| Formula | Symmetry | System | Functional | Remark | Result |
|---|---|---|---|---|---|
| intermetallic WPt₂Ni | I4/mmm | - | AM05 | - | calculated Eg 0.0 eV |
| α-MgCl2 | R-3m | - | r²SCAN+D3(BJ) | - | hole conductivity effective mass (directional harmonic mean) 1.272 m0 |
| K₃NaNp₂O₉ (potassium sodium neptunium oxide) | P-3m1 | - | r2SCAN | - | effective mass of holes in the a–b plane 5.4 m0; effective mass of holes in the c direction 1.9 m0 |
| GaCuC₄N₄ | P-43m | -0.75% uniaxial strain along [111] | r2SCAN | - | minimum optical phonon frequency ω_min at the Γ point (imaginary modes negative) 61.99 1/cm; mean high-frequency relative permittivity 2.786; directionally averaged long-wavelength refractive index 1.669; double refraction (ne − no) -0.007 |
| intermetallic NbNiCd | F-43m | - | HSE06 | - | DOS near EF (about ±0.2 eV) 1.163 states/eV per atom; mean magnitude of the group velocity on the Fermi surface 2.882 10⁵ m/s |
| CsLaP4O12 | P21 | - | r2SCAN | - | maximum thickness-shear electromechanical coupling coefficient k² 0.7 %; largest thin-film piezoelectric coefficient e31,f 0.16 C/m²; maximum piezoelectric energy-harvesting figure of merit (FOM) 0.46 GPa |
| intermetallic La₂Mg₂Co | P4/mmm | - | r2SCAN | - | Fermi-level density of states 0.77 per eV per atom |
| MgCdHg₃S₅ (magnesium cadmium mercury sulfide) | R3m | - | HSE06 | - | minimum optical phonon frequency ω_min at the Γ point (imaginary modes negative) 22.04 1/cm |
| MgSnN₂ (magnesium tin nitride) | R3m | - | PET-OMat-S (machine-learned potential) | - | minimum optical phonon frequency ω_min at the Γ point (imaginary modes negative) 126.2 1/cm; average κL at 300 K 53.18 W/m·K; phonon thermal conductivity perpendicular to the c-axis at 300 K 62.51 W/m·K; lattice thermal conductivity parallel to c (300 K) 34.52 W/m·K; average κL at 300 K (isotopically pure) 62.77 W/m·K |
| Al₁₁O₁₅N | P1 | - | r2SCAN | - | electronic contribution to the dielectric constant 3.08; ionic permittivity 5.73; refr. index 1.75; optical birefringence 0.012; R (below Eg) 0.075; electronic dipole polarizability 24.2 Å³ per formula unit |
| Cu₂Nb₈O₂₁ (copper niobium oxide) | C2/m | - | r2SCAN | - | frequency-pressure slope of the highest phonon mode 4.0 cm-1/GPa; −∂ln ν/∂ln V for the topmost phonon mode 1.00; minimum mode Grüneisen parameter for frequencies at or above 50 cm-1 -3.7; bulk modulus (K) 225 GPa |
| In2Al5As6Bi | R3m | - | PET-OMAD-S (machine-learned potential) | - | minimum optical phonon frequency ω_min at the Γ point (imaginary modes negative) 21.49 1/cm |
| NbCrGaC (niobium chromium gallium carbide) | P-6m2 | - | r2SCAN | - | plasma frequency 2.95 eV; RMS Fermi velocity 3.31 ×10⁵ m/s; electrical resistivity times electron MFP 22.7 ×10⁻¹⁶ Ω m²; lowest plasma frequency ωp 0.39 eV; largest principal plasma frequency 3.60 eV; ρ × λ (best axis) 15.3 ×10⁻¹⁶ Ω m² |
| C₅H₆N₂O₅ | P-1 | - | LDA | - | calculated Eg 2.6 eV |
| TlAm2Cl6 | P-31m | - | r²SCAN+rVV10 | - | minimum Am–Cl interatomic distance 2.79 angstrom; minimum Tl–Cl interatomic distance 3.16 angstrom |
| intermetallic CoAl₂ (110) | Fm-3m | no spin | r2SCAN | - | E_surf 1.7 J/m^2 |
| SrCa₃O₄ (strontium calcium oxide) | Pm-3m | (100) surface plane | r2SCAN | - | E_surf 0.7 J/m^2 |
| intermetallic FeNi₂Pt | P4/mmm | - | r2SCAN | - | n(Fe 3d) per atom summed over filled states 6.5; band center ε_3d − EF of occupied Fe states -3.93 eV; n(Ni 3d) per atom summed over filled states 8.8; band center ε_3d − EF of occupied Ni states -2.31 eV; n(Pt 5d) per atom summed over filled states 9.1; band center ε_5d − EF of occupied Pt states -4.16 eV |
| Sm₂Mo₂O₇ (samarium molybdenum oxide) | I4₁/a | - | r²SCAN+U | without LO-TO splitting | highest phonon wavenumber at q = 0 (without LO–TO splitting) 717 1/cm |
| AlNbO4 | Pbcn | at 300 K | r2SCAN | - | 50% thermal conductivity accumulation frequency at 100 nm grain size 139 1/cm; 90% thermal conductivity accumulation frequency at 100 nm grain size 358 1/cm |
| MnTi₂S₆ (manganese titanium sulfide) | P-3m1 | - | HSE06 | - | calculated Eg 0.6 eV |
| TiCdLiNaO₄ | I-4 | - | PBEsol | - | minimum optical phonon frequency ω_min at the Γ point (imaginary modes negative) 137.7 1/cm; mean high-frequency relative permittivity 3.635; directionally averaged long-wavelength refractive index 1.907; double refraction (ne − no) 0.067 |
| intermetallic Sc₃Ni₆ZnIn₂ | Immm | - | r²SCAN+rVV10 | - | atomic volume 14 Å³/atom |
| Ti₆ZnTe₂ (titanium zinc telluride) | P-62m | - | r2SCAN | - | G 54.7 GPa; modulus of elasticity in tension 142 GPa; Poisson coefficient 0.30; D_calc 6.26 g/cc; inverse volume compressibility 119 GPa; universal anisotropy index A^U 0.07 |